Calculated properties

According to PBEsol, YCuAs2 (P4/nmm) has a formation enthalpy of -0.87 eV/atom.
At the HSE06+D3 level, Cs2MnGeCl6 (Amm2) shows a calculated band gap of 2.81 eV.